Simulation summary

Crystal	Symmetry	Case	Theory	Remark	Computed band gap [eV]
ScEr₃S₆	P2₁/m	-	r²SCAN+rVV10	4f levels left out	1.24
PbMgO₄C	Pnma	-	HSE06	-	3.90
RhCo₃Cs₂F₁₂	C2/m	-	HSE06	-	0.57
KCs₅AsI₃	P3m1	-	r2SCAN	-	0.00
Hf₄CN	Cmmm	-	r²SCAN+D3(BJ)-ATM	-	0.00
Zn5SeTe4	R-3m	-	HSE06	-	0.00
barium zirconium borate	R3̄c	-	GW (G0W0 from r²SCAN)	-	7.15
Cs2RbInAs2	Ibam	-	r²SCAN+rVV10	-	0.91
MnNiAg₂O₄	P2/m	-	r²SCAN+U	-	0.56
RbAu	Fm-3m	-	r²SCANh	-	2.91
AlScAg₂O₄	P3̄m1	-	HSE06	-	2.96
Au₂LaCaAs₂	P3̄m1	-	r2SCAN	-	0.00
Ba2MgAsSb	-	(100) film, about 10 Å thick (on the ordered crystal's own axes), with Ca for the outermost Ba	PBEsol	-	0.84
TiAu2	I4/mmm	no spin	r2SCAN	-	0.00
NbTi₃O₈	Cmc2₁	-	HSE06	-	0.96
Ac₂TlK₃O₆	C2/m	-	HSE06	-	2.81